* La<sub>6</sub>MgS<sub>14</sub>Sn<sub>2</sub> (P3, no. 143): DFT-r2SCAN hole Fröhlich parameter α<sub>h</sub> 1.76, binding energy of the hole polaron 59 meV, effective mass of the hole polaron 1.0 m_0, average LO phonon energy 32 meV
* AlCr<sub>4</sub>CuTe<sub>8</sub> (F-43m, no. 216), evaluated at temperature T = 300 K: r2SCAN+rVV10 heat-carrier mean free path (median) 140 nm, median v<sub>g</sub> of heat-carrying phonons 2.0 km/s, κ-weighted median phonon relaxation time 55 ps
* Al<sub>4</sub>Sr (I4/mmm, no. 139): DFT-r2SCAN % change in a per 1% change in cell volume 0.37, percent change in lattice parameter c per 1% change in volume 0.26
* Ta<sub>4</sub>AlC<sub>3</sub>(0001) on BP(111)B: r2SCAN+rVV10 (remark: this method failed a lab check: work of separation) interfacial work of separation 4.10 J/m^2
* Ba<sub>2</sub>NO<sub>3</sub>P (Pnma, no. 62): DFT-r2SCAN specific heat c<sub>v</sub> at 298 K 0.353 J/(g K)
* AlSb(110) on cubic HfO<sub>2</sub>(110): r2SCAN+rVV10 interfacial work of separation 1.32 J/m^2, minimum atom–atom distance between film and substrate 1.76 Å, interface dipole potential step ΔV 2.57 eV
* AlGa<sub>6</sub>Zr (Cmmm, no. 65): DFT-r2SCAN orbital-resolved DOS at E<sub>F</sub> for Zr 4d (eV⁻¹ per Zr atom) 0.78, orbital-resolved DOS at E<sub>F</sub> for Ga 4s (eV⁻¹ per Ga atom) 0.079, orbital-resolved DOS at E<sub>F</sub> for Ga 4p (eV⁻¹ per Ga atom) 0.19, orbital-resolved DOS at E<sub>F</sub> for Al 3p (eV⁻¹ per Al atom) 0.17
* C<sub>15</sub>H<sub>10</sub>ClNO<sub>4</sub>S (P-1, no. 2): r2SCAN+rVV10 ΔE<sub>hull</sub> 291 meV per atom, cohesive energy 5.19 eV per atom, mass per unit volume 1.67 g/cm3